C5H9Cl5MoNO2 (P21) by r2SCAN+rVV10 => formation energy relative to the convex hull 144 meV atom⁻¹, cohesive energy 4.21 eV/atom, mass density 2.17 g/cm3
C<sub>32</sub>H<sub>28</sub>Br<sub>2</sub>CuN<sub>4</sub> (P-1, no. 2) by r2SCAN+rVV10 => formation energy relative to the convex hull 183 meV atom⁻¹, cohesive energy 5.09 eV/atom, mass density 1.74 g/cm3
Ba<sub>2</sub>Cu<sub>2</sub>PtO<sub>6</sub> (Cm, no. 8) by r2SCAN+U => formation energy relative to the convex hull 121 meV atom⁻¹, mass density 7.26 g/cm3, energy of formation including the spin-orbit interaction -1.578 eV/atom
CuScW<sub>2</sub>O<sub>8</sub> (C2/c, no. 15) by r²SCAN => formation energy relative to the convex hull 1 meV atom⁻¹, cohesive energy 6.31 eV/atom, mass density 7.35 g/cm3, energy of formation including the spin-orbit interaction -2.418 eV/atom
RbNaHfTe3 (C2/c) by r2SCAN+rVV10 => formation energy relative to the convex hull 46 meV atom⁻¹, cohesive energy 3.78 eV/atom, mass density 5.06 g/cm3, energy of formation including the spin-orbit interaction -1.087 eV/atom
Fr<sub>2</sub>YCuCl<sub>6</sub> (Fm-3m, no. 225) by r2SCAN+rVV10 => formation energy relative to the convex hull 19 meV atom⁻¹, mass density 4.81 g/cm3, energy of formation including the spin-orbit interaction -2.168 eV/atom
RbCdI3·H2O (Cc) by r2SCAN+rVV10 => formation energy relative to the convex hull 11 meV atom⁻¹, cohesive energy 2.85 eV/atom, mass density 4.21 g/cm3, energy of formation including the spin-orbit interaction -1.086 eV/atom; vs measured: density 3.9 g/cm³ (single crystal, measured density)
K<sub>2</sub>CdBr<sub>3</sub>Cl (Immm, no. 71) by r2SCAN+rVV10 => formation energy relative to the convex hull 48 meV atom⁻¹, cohesive energy 2.92 eV/atom, mass density 3.39 g/cm3
SbH<sub>3</sub>F<sub>8</sub> (P2<sub>1</sub>, no. 4) by r2SCAN+rVV10 => formation energy relative to the convex hull 20 meV atom⁻¹, cohesive energy 3.45 eV/atom, mass density 3.47 g/cm3, energy of formation including the spin-orbit interaction -2.043 eV/atom
CdGa4Sb4Se (R3m) by r2SCAN+rVV10 => formation energy relative to the convex hull 7 meV atom⁻¹, cohesive energy 3.04 eV/atom, mass density 5.59 g/cm3, energy of formation including the spin-orbit interaction -0.303 eV/atom
BaZr(IO<sub>3</sub>)<sub>6</sub> (P-1, no. 2) by r²SCAN => formation energy relative to the convex hull 0.0 meV atom⁻¹, cohesive energy 3.53 eV/atom, mass density 4.83 g/cm3, energy of formation including the spin-orbit interaction -0.962 eV/atom
KYVBr<sub>6</sub> (P-31c, no. 163) by r2SCAN+U+rVV10 => formation energy relative to the convex hull 30 meV atom⁻¹, mass density 3.68 g/cm3
α-Bi<sub>2</sub>O<sub>2</sub>(SeO<sub>3</sub>) by r2SCAN+rVV10 => formation energy relative to the convex hull 0.0 meV atom⁻¹, cohesive energy 4.01 eV/atom, mass density 7.61 g/cm3, energy of formation including the spin-orbit interaction -1.140 eV/atom; vs measured: formation enthalpy -959.49 kJ/mol (298.15 K, determinations scatter widely, none recommended, calorimetry)
Cs2PbF6 (P-3m1) by r²SCAN => formation energy relative to the convex hull 0.0 meV atom⁻¹, cohesive energy 3.71 eV/atom, mass density 5.45 g/cm3, energy of formation including the spin-orbit interaction -2.624 eV/atom
Tl<sub>2</sub>CuCdCl<sub>5</sub> (Cmc2<sub>1</sub>, no. 36) by r2SCAN+rVV10 => formation energy relative to the convex hull 24 meV atom⁻¹, cohesive energy 3.02 eV/atom, mass density 5.52 g/cm3, energy of formation including the spin-orbit interaction -1.117 eV/atom
Mg3Al14O24 (Cm) by r²SCAN => formation energy relative to the convex hull 21 meV atom⁻¹, cohesive energy 6.27 eV/atom, mass density 3.61 g/cm3
Ag<sub>2</sub>PbPuBr<sub>8</sub> (P-1, no. 2) by r2SCAN+rVV10 => formation energy relative to the convex hull 33 meV atom⁻¹, cohesive energy 3.12 eV/atom, mass density 5.80 g/cm3, energy of formation including the spin-orbit interaction -1.021 eV/atom
TiTaO<sub>4</sub> (Cmmm, no. 65) by r2SCAN+U => formation energy relative to the convex hull 45 meV atom⁻¹, mass density 7.07 g/cm3, energy of formation including the spin-orbit interaction -3.191 eV/atom
monoclinic MnH2Cl2 (C2/m, No. 12) by r2SCAN+U+rVV10 => formation energy relative to the convex hull 8 meV atom⁻¹, mass density 2.21 g/cm3
K<sub>4</sub>HgAs<sub>2</sub> (R-3m, no. 166) by r2SCAN+rVV10 => formation energy relative to the convex hull 0.0 meV atom⁻¹, cohesive energy 2.06 eV/atom, mass density 3.23 g/cm3, energy of formation including the spin-orbit interaction -0.561 eV/atom
Sm(IO3)3 (P21/c) by r²SCAN (remark: 4f levels left out) => formation energy relative to the convex hull 6 meV atom⁻¹, mass density 5.44 g/cm3, energy of formation including the spin-orbit interaction -1.038 eV/atom; vs measured: Sm(IO3)3 (phase not stated): density 5.58 g/cm³ (calculated X-ray density), formation enthalpy -1381 kJ/mol, or -1.101 eV/atom (298 K)
CaB<sub>2</sub>S<sub>4</sub> (Cccm, no. 66) by r²SCAN => formation energy relative to the convex hull 0.0 meV atom⁻¹, cohesive energy 4.81 eV/atom, mass density 2.50 g/cm3
K5AgI6 (C2/m) by r2SCAN+rVV10 => formation energy relative to the convex hull 35 meV atom⁻¹, cohesive energy 2.80 eV/atom, mass density 3.69 g/cm3, energy of formation including the spin-orbit interaction -1.407 eV/atom
MnMo2F12 (P-1) by r2SCAN+U+rVV10 => formation energy relative to the convex hull 4 meV atom⁻¹, mass density 3.92 g/cm3
Pb(XeF2)3(PF6)2 (C2/m) by r2SCAN+rVV10 => formation energy relative to the convex hull 0.0 meV atom⁻¹, cohesive energy 3.13 eV/atom, mass density 4.39 g/cm3, energy of formation including the spin-orbit interaction -2.034 eV/atom
MgSi(BO<sub>3</sub>)<sub>2</sub> (R-3, no. 148) by r²SCAN => formation energy relative to the convex hull 61 meV atom⁻¹, cohesive energy 6.36 eV/atom, mass density 3.45 g/cm3
Rb2MgSn (Cmcm) by r²SCAN => formation energy relative to the convex hull 0.0 meV atom⁻¹, cohesive energy 1.85 eV/atom, mass density 3.01 g/cm3, energy of formation including the spin-orbit interaction -0.234 eV/atom
ReTcS<sub>4</sub> (P-1, no. 2) by r2SCAN+rVV10 => formation energy relative to the convex hull 0.0 meV atom⁻¹, cohesive energy 5.21 eV/atom, mass density 6.23 g/cm3, energy of formation including the spin-orbit interaction -0.698 eV/atom
AgPbI<sub>3</sub> (Cmc2<sub>1</sub>, no. 36) by r2SCAN+rVV10 => formation energy relative to the convex hull 30 meV atom⁻¹, cohesive energy 2.64 eV/atom, mass density 5.87 g/cm3, energy of formation including the spin-orbit interaction -0.460 eV/atom
Pb<sub>3</sub>CdSe<sub>4</sub> (R-3m, no. 166) by r2SCAN+rVV10 => formation energy relative to the convex hull 24 meV atom⁻¹, cohesive energy 3.34 eV/atom, mass density 8.00 g/cm3, energy of formation including the spin-orbit interaction -0.580 eV/atom
TlCaVO4 (P21/m) by r2SCAN+rVV10 => formation energy relative to the convex hull 55 meV atom⁻¹, cohesive energy 5.51 eV/atom, mass density 5.03 g/cm3, energy of formation including the spin-orbit interaction -2.502 eV/atom
La<sub>7</sub>Y<sub>5</sub>Nb<sub>4</sub>O<sub>28</sub> (Pm, no. 6) by r²SCAN => formation energy relative to the convex hull 0.0 meV atom⁻¹, cohesive energy 7.10 eV/atom, mass density 5.90 g/cm3